Simulation summary

Co6TiTa [P-6m2] was studied in PET-OMat-S (machine-learned potential), where its conventional cell volume equals 94.07 Å³ and its number of formula units Z equals 1.